First-principles data

Calculations on Li5TaO5 in C2/m with r2SCAN meta-GGA yield a unit-cell volume (Z = 2) of 212.7 Å³.
With HSE06 hybrid DFT, we obtain for Rb2TlLu2F9 in P-3m1 a unit-cell volume of 247.8 Å³, a number of atoms in the cell of 14 and a volume per atom of 17.70 Å³.
With rev-vdW-DF2, we obtain for CrAsSe4 in P2/m a unit-cell volume of 127.8 Å³ and a number of atoms in the cell of 6.
Calculations on KScBiTaO6 in P4mm with DFT (PBE) yield a unit-cell volume of 162.0 Å³ and a number of formula units Z of 1.
Calculations on PdSi in P4/nmm with DFT-LDA yield a unit-cell volume (4 atoms) of 55.03 Å³.
With HSE06 hybrid DFT, we obtain for TaCo4Ge5 in P4/mmm a unit-cell volume (10 atoms) of 131.1 Å³.
Calculations on ZnPbBiSb in R3m with r2SCAN+rVV10 yield a unit-cell volume (hexagonal axes, Z = 3) of 405.2 Å³ and a volume per atom of 33.77 Å³.
With r2SCAN-L, we obtain for Hf2ZrLiN in P4/mmm a unit-cell volume (5 atoms) of 87.27 Å³ and a volume per atom of 17.45 Å³.
Calculations on LiSbSe2 in Fd-3m with r2SCAN meta-GGA yield a unit-cell volume of 1487 Å³ and a number of atoms in the cell of 64.
Calculations on WMo2Pt in P4/mmm with PET-OMAD-S (machine-learned potential) yield a unit-cell volume (4 atoms) of 60.70 Å³.
Calculations on Hf3VN4 in Pm-3m with MACE-MPA-0 (machine-learned potential) yield a unit-cell volume (Z = 1) of 89.13 Å³.
Calculations on InGa2SbN4 in R3m with AM05 yield a unit-cell volume (hexagonal axes, Z = 3) of 330.1 Å³.
Calculations on InGa3O6 in Cm with DFT (PBEsol) yield a unit-cell volume of 229.1 Å³, a number of formula units Z of 2 and a volume per atom of 11.46 Å³.
Calculations on Heusler Rh2CuSn in Fm-3m with rev-vdW-DF2 yield a unit-cell volume of 235.8 Å³ and a number of formula units Z of 4.
Calculations on CsNa2Bi in Pmmn with r2SCAN meta-GGA yield a unit-cell volume of 329.8 Å³ and a number of formula units Z of 2.
With r2SCAN+D3(BJ), we obtain for AlGaTe5 in P1 a unit-cell volume of 226.0 Å³ and a number of atoms in the cell of 7.